Computed values

| crystal | space group | method | result |
|---|---|---|---|
| C4H4CuO6 | P21212 | r²SCAN+rVV10 | electrons per atom (filled shells, O 2p) 4.7; band centre from the valence band top (filled shells, O 2p) -4.62 eV |
| Ag2MoI4O14 | C2/c | DFT-r2SCAN | electrons per atom (filled shells, Ag 4d) 9.9; band centre from the valence band top (filled shells, Ag 4d) -1.21 eV; electrons per atom (filled shells, Mo 4d) 3.4; band centre from the valence band top (filled shells, Mo 4d) -5.16 eV; electrons per atom (filled shells, I 5p) 2.2; band centre from the valence band top (filled shells, I 5p) -6.09 eV |
| NiCr2Se4 | C2/m | DFT-r2SCAN | electrons per atom (filled shells, Ni 3d) 8.6; band centre from the valence band top (filled shells, Ni 3d) -2.80 eV; electrons per atom (filled shells, Cr 3d) 4.8; band centre from the valence band top (filled shells, Cr 3d) -2.44 eV; electrons per atom (filled shells, Se 4p) 4.6; band centre from the valence band top (filled shells, Se 4p) -3.41 eV |
| Y4GaPS2 | P2/m | DFT-r2SCAN | electrons per atom (filled shells, Y 4d) 2.0; electrons per atom (filled shells, Ga 4s) 1.2; band centre from the Fermi level (filled shells, Ga 4s) -5.97 eV; electrons per atom (filled shells, Ga 4p) 2.4; band centre from the Fermi level (filled shells, Ga 4p) -1.06 eV; electrons per atom (filled shells, P 3p) 4.0 |
| LaPd4Al8 | I4/mmm | DFT-r2SCAN | electrons per atom (filled shells, Al 3p) 2.1; band centre from the Fermi level (filled shells, Al 3p) -3.83 eV |
| Ba4N2IBr | R-3m | r²SCAN+rVV10 | electrons per atom (filled shells, Br 4p) 5.7; band centre from the valence band top (filled shells, Br 4p) -4.22 eV |
| NbNi4Rh | F-43m | DFT-r2SCAN | electrons per atom (filled shells, Nb 4d) 4.3; band centre from the Fermi level (filled shells, Nb 4d) -2.89 eV; electrons per atom (filled shells, Ni 3d) 8.8; band centre from the Fermi level (filled shells, Ni 3d) -2.23 eV; electrons per atom (filled shells, Rh 4d) 8.3; band centre from the Fermi level (filled shells, Rh 4d) -2.64 eV |
| Ca2MnPd3Ge4 | P-4m2 | DFT-r2SCAN | electrons per atom (filled shells, Mn 3d) 5.6; band centre from the Fermi level (filled shells, Mn 3d) -3.03 eV; electrons per atom (filled shells, Pd 4d) 9.3; band centre from the Fermi level (filled shells, Pd 4d) -3.66 eV; electrons per atom (filled shells, Ge 4s) 1.5; band centre from the Fermi level (filled shells, Ge 4s) -8.68 eV |
| Pb4Cu(SO4)2(OH)6 | P-1 | r²SCAN+U | electrons per atom (filled shells, Pb 6s) 1.9; band centre from the valence band top (filled shells, Pb 6s) -5.05 eV; electrons per atom (filled shells, Pb 6p) 0.9; band centre from the valence band top (filled shells, Pb 6p) -3.03 eV; electrons per atom (filled shells, Cu 3d) 9.2; band centre from the valence band top (filled shells, Cu 3d) -2.95 eV |
| Np(BH4)4 | P42/nmc | r²SCAN+rVV10 | electrons per atom (filled shells, Np 6d) 2.3; band centre from the valence band top (filled shells, Np 6d) -3.76 eV; electrons per atom (filled shells, Np 5f) 3.8; band centre from the valence band top (filled shells, Np 5f) -0.46 eV; electrons per atom (filled shells, B 2p) 2.5; band centre from the valence band top (filled shells, B 2p) -2.25 eV |
| Eu2ZnSi2O7 | P-421m | DFT-r2SCAN | electrons per atom (filled shells, Si 3p) 0.8; band centre from the Fermi level (filled shells, Si 3p) -8.38 eV; electrons per atom (filled shells, O 2p) 4.9; band centre from the Fermi level (filled shells, O 2p) -6.89 eV |
| Y6CuS4 | Cmcm | DFT-r2SCAN | electrons per atom (filled shells, Y 4d) 2.1; band centre from the Fermi level (filled shells, Y 4d) -2.91 eV; electrons per atom (filled shells, Cu 3d) 9.7; band centre from the Fermi level (filled shells, Cu 3d) -3.06 eV; electrons per atom (filled shells, S 3p) 4.6; band centre from the Fermi level (filled shells, S 3p) -5.39 eV |
| Pb2OsO5 | Immm | DFT-r2SCAN | electrons per atom (filled shells, O 2p) 4.9; band centre from the Fermi level (filled shells, O 2p) -4.07 eV |
| TmRu4B4 | I41/acd | DFT-r2SCAN | electrons per atom (filled shells, Tm 5d) 1.9; band centre from the Fermi level (filled shells, Tm 5d) -3.02 eV; electrons per atom (filled shells, Ru 4d) 7.2; band centre from the Fermi level (filled shells, Ru 4d) -2.87 eV; electrons per atom (filled shells, B 2p) 2.4; band centre from the Fermi level (filled shells, B 2p) -4.31 eV |
| MgTi2Ir2 | P4/mbm | DFT-r2SCAN | electrons per atom (filled shells, Ti 3d) 2.9; band centre from the Fermi level (filled shells, Ti 3d) -2.47 eV; electrons per atom (filled shells, Ir 5d) 8.1; band centre from the Fermi level (filled shells, Ir 5d) -3.27 eV |
| C16H11NO3 | P-1 | r²SCAN+rVV10 | electrons per atom (filled shells, N 2p) 3.6; band centre from the valence band top (filled shells, N 2p) -6.70 eV |
| Sc5ZrN6 | C2/m | DFT-r2SCAN | electrons per atom (filled shells, Sc 3d) 1.5; band centre from the Fermi level (filled shells, Sc 3d) -3.90 eV; electrons per atom (filled shells, Zr 4d) 2.2; band centre from the Fermi level (filled shells, Zr 4d) -4.43 eV; electrons per atom (filled shells, N 2p) 4.2; band centre from the Fermi level (filled shells, N 2p) -4.03 eV |
| CaCu6As2 | P4/mmm | DFT-r2SCAN | electrons per atom (filled shells, Cu 3d) 9.8; band centre from the Fermi level (filled shells, Cu 3d) -3.08 eV; electrons per atom (filled shells, As 4s) 1.8; band centre from the Fermi level (filled shells, As 4s) -11.40 eV; electrons per atom (filled shells, As 4p) 4.3; band centre from the Fermi level (filled shells, As 4p) -3.67 eV |
| Mn4NiAl5 | P4/mmm | DFT-r2SCAN | electrons per atom (filled shells, Mn 3d) 5.8; band centre from the Fermi level (filled shells, Mn 3d) -2.38 eV; electrons per atom (filled shells, Ni 3d) 9.0; band centre from the Fermi level (filled shells, Ni 3d) -2.49 eV; electrons per atom (filled shells, Al 3p) 2.5; band centre from the Fermi level (filled shells, Al 3p) -3.89 eV |
| Eu2Mg(BO3)2 | C2/m | DFT-r2SCAN | electrons per atom (filled shells, Eu 5d) 0.8; band centre from the valence band top (filled shells, Eu 5d) -6.92 eV; electrons per atom (filled shells, Eu 4f) 7.0; band centre from the valence band top (filled shells, Eu 4f) -0.24 eV; electrons per atom (filled shells, B 2p) 1.0; band centre from the valence band top (filled shells, B 2p) -8.58 eV |
| Y3NiSe2 | Immm | DFT-r2SCAN | electrons per atom (filled shells, Y 4d) 2.1; band centre from the Fermi level (filled shells, Y 4d) -2.69 eV; electrons per atom (filled shells, Ni 3d) 8.9; band centre from the Fermi level (filled shells, Ni 3d) -1.96 eV; electrons per atom (filled shells, Se 4p) 4.7; band centre from the Fermi level (filled shells, Se 4p) -4.38 eV |
| LaSiF7 | P21/c | DFT-r2SCAN | electrons per atom (filled shells, La 5d) 0.8; band centre from the valence band top (filled shells, La 5d) -2.36 eV; electrons per atom (filled shells, La 4f) 0.2; band centre from the valence band top (filled shells, La 4f) -1.44 eV; electrons per atom (filled shells, Si 3p) 0.6; band centre from the valence band top (filled shells, Si 3p) -4.17 eV |
| AgCuRuF6 | P42nm | DFT-r2SCAN | electrons per atom (filled shells, Ag 4d) 9.9; band centre from the valence band top (filled shells, Ag 4d) -1.82 eV; electrons per atom (filled shells, Cu 3d) 9.5; band centre from the valence band top (filled shells, Cu 3d) -1.33 eV; electrons per atom (filled shells, Ru 4d) 5.8; band centre from the valence band top (filled shells, Ru 4d) -3.45 eV |
| Hf2AgGa3 | Cm | DFT-r2SCAN | electrons per atom (filled shells, Hf 5d) 3.1; band centre from the Fermi level (filled shells, Hf 5d) -2.19 eV; electrons per atom (filled shells, Ag 4d) 9.6; band centre from the Fermi level (filled shells, Ag 4d) -5.88 eV; electrons per atom (filled shells, Ga 4s) 1.0; band centre from the Fermi level (filled shells, Ga 4s) -7.39 eV |
| CeH2Cl6 | C2/c | r²SCAN+rVV10 | electrons per atom (filled shells, Ce 5d) 2.0; electrons per atom (filled shells, Ce 4f) 0.9; band centre from the valence band top (filled shells, Ce 4f) -0.88 eV; electrons per atom (filled shells, H 1s) 0.4; band centre from the valence band top (filled shells, H 1s) -4.50 eV; electrons per atom (filled shells, Cl 3p) 5.3 |
| GaSi3C3N | Pm | DFT-r2SCAN | electrons per atom (filled shells, Ga 4s) 0.7; band centre from the valence band top (filled shells, Ga 4s) -6.67 eV; electrons per atom (filled shells, Ga 4p) 1.1; band centre from the valence band top (filled shells, Ga 4p) -3.74 eV; electrons per atom (filled shells, Si 3p) 1.6; band centre from the valence band top (filled shells, Si 3p) -4.89 eV |
| C15H10N4 | P-1 | r²SCAN+rVV10 | electrons per atom (filled shells, C 2p) 2.7; band centre from the valence band top (filled shells, C 2p) -5.48 eV; electrons per atom (filled shells, H 1s) 0.7; band centre from the valence band top (filled shells, H 1s) -5.91 eV; electrons per atom (filled shells, N 2p) 3.3; band centre from the valence band top (filled shells, N 2p) -4.25 eV |
| La3Mg2Ni4 | C2/m | DFT-r2SCAN | electrons per atom (filled shells, La 5d) 2.5; band centre from the Fermi level (filled shells, La 5d) -1.89 eV; electrons per atom (filled shells, La 4f) 0.2; band centre from the Fermi level (filled shells, La 4f) -1.49 eV; electrons per atom (filled shells, Ni 3d) 8.9; band centre from the Fermi level (filled shells, Ni 3d) -1.67 eV |
| Hf(SO4)2·4H2O | Fddd | r²SCAN+rVV10 | electrons per atom (filled shells, O 2p) 4.9; band centre from the valence band top (filled shells, O 2p) -3.29 eV |
| CuZnF6 | R-3 | DFT-r2SCAN | electrons per atom (filled shells, Cu 3d) 8.6; band centre from the Fermi level (filled shells, Cu 3d) -3.92 eV; electrons per atom (filled shells, Zn 3d) 9.8; band centre from the Fermi level (filled shells, Zn 3d) -4.04 eV; electrons per atom (filled shells, F 2p) 5.6; band centre from the Fermi level (filled shells, F 2p) -2.36 eV |
| Y6AgTe5 | C2/m | r²SCAN+rVV10 | electrons per atom (filled shells, Te 5p) 4.5; band centre from the Fermi level (filled shells, Te 5p) -4.34 eV |
| Y2Pt3GaSi4 | P-4m2 | DFT-r2SCAN | electrons per atom (filled shells, Y 4d) 2.2; band centre from the Fermi level (filled shells, Y 4d) -3.01 eV; electrons per atom (filled shells, Pt 5d) 8.9; band centre from the Fermi level (filled shells, Pt 5d) -4.75 eV; electrons per atom (filled shells, Ga 4s) 1.0; band centre from the Fermi level (filled shells, Ga 4s) -7.95 eV |